Calculated properties

According to DFT-r2SCAN, Ca4O11Ti4 (P1) has a cell volume V of 225.5 Å³ and a number of formula units Z of 1.
According to DFT-PBEsol, hcp Cu has a cell volume V of 22.74 Å³ and a number of atoms in the cell of 2.
According to r²SCAN+rVV10, S4Sc3 (Pm-3m) has a cell volume V of 136.0 Å³ and a number of formula units Z of 1.
At the DFT-HSE06 level, BO6Sb3 (P63/m) shows a cell volume V of 416.4 Å³ and a number of atoms in the cell of 20.
According to DFT-r2SCAN, ZrTi3C2Sb2 (P3m1) has a cell volume V of 125.4 Å³, a number of formula units Z of 1 and a volume per atom of 15.68 Å³.
According to MACE-MPA-0 (machine-learned potential), AlO3Sc (P4/mbm) has a cell volume V of 95.79 Å³, a number of formula units Z of 2 and a volume per atom of 9.579 Å³.
According to r²SCAN+rVV10, LiCu3Se3 (C2/m) has a cell volume V of 520.8 Å³, a number of formula units Z of 4 and a volume per atom of 18.60 Å³.
According to DFT-r2SCAN, Mo5Ag2 (Fmmm) has a cell volume V of 449.7 Å³ and a number of formula units Z of 4.
According to rev-vdW-DF2, Ge3S4Se2 (P3m1) has a cell volume V (Z = 1) of 189.8 Å³ and a volume per atom of 21.09 Å³.
According to PET-OMAD-S (machine-learned potential), Zr3N2O3 (Cmcm) has a cell volume V (Z = 4) of 450.8 Å³ and a volume per atom of 14.09 Å³.
According to DFT-r2SCAN, AgAlO6Ti2 (C2/m) has a cell volume V (160 atoms) of 1738 Å³ and a volume per atom of 10.86 Å³.
At the EAM (force field) level, Ag2CoCu2 (R3m) shows a cell volume V (hexagonal axes, 15 atoms) of 212.8 Å³.
At the r²SCAN+rVV10 level, Ir6Pt (C2/m) shows a cell volume V of 199.1 Å³ and a number of atoms in the cell of 14.
According to Stillinger-Weber (force field), SeTe3Zn4 (P-43m) has a cell volume V of 215.2 Å³ and a number of formula units Z of 1.
According to DFT-PBE, CsErSe3Zn (Cmcm) has a cell volume V of 740.4 Å³ and a number of formula units Z of 4.
At the PET-OMat-S (machine-learned potential) level, Fe2Ni4PdPt (Pmm2) shows a cell volume V of 98.71 Å³ and a number of atoms in the cell of 8.